amorphous Sb40As14Se46; r2SCAN+rVV10 (remark: a learned potential made the glass); mass density (ρ): 5.303 g/cm³; Young's modulus E: 22.078 GPa; mean coordination number: 2.670; average bond distance: 2.653 Å; E_form: -0.109 eV per atom
Al(111) (Fm-3m)/Pd3B(010) (Pnma); r2SCAN+rVV10; interface separation energy: 3.93 J m⁻²; shortest interatomic distance across the interface: 2.51 Å; contact potential difference V_CPD: -0.315 eV
1T-zirconium disulfide, scandium atom occupying a zirconium lattice site (ScZr), growth conditions most conducive to defect formation; r2SCAN+rVV10 with HSE06 band edges; formation energy in the +1 charge state with the Fermi level at the valence band maximum: 1.69 eV; formation energy in the 0 charge state with the Fermi level at the valence band maximum: 1.31 eV; formation energy in the -1 charge state with the Fermi level at the valence band maximum: 1.33 eV
Y3MgN (space group Pm-3m); DFT (r2SCAN); B0: 75 GPa